Simulation summary

CaS4Tb2 (space group I-42d) | r²SCAN (remark: 4f moments left out) | total spin moment: 0.00 μB/formula unit
BeO48W12Y11 (space group P1) | r2SCAN+U (remark: the magnetic order is undecided) | total spin moment: 1.00 μB/formula unit
AgAu9Cu12Pd2 (space group P4mm) | r²SCAN | total spin moment: 0.00 μB/formula unit
Al3MnZr5 (space group P6_3/mcm) | r²SCAN | total spin moment: 0.00 μB/formula unit